Within r²SCAN+rVV10, CsAgZrSe3 (space group Cmcm) is found to have a unit cell volume of 664.1 Å³ and a number of formula units Z of 4.
Within DFT-PBEsol, Lu4Y2O9 (space group R3, no. 146) is found to have a unit cell volume (hexagonal axes) of 573.7 Å³, a number of formula units Z of 3 and a volume per atom of 12.75 Å³.
PbCrO3 (space group Pm-3m) was studied in DFT (r2SCAN) (remark: not the ground state), where its unit cell volume (5 atoms) equals 57.29 Å³.
Within DFT (r2SCAN), BaAg6F12 (space group R-3m, no. 166) is found to have a unit cell volume (hexagonal axes) of 831.1 Å³, a number of formula units Z of 3 and a volume per atom of 14.58 Å³.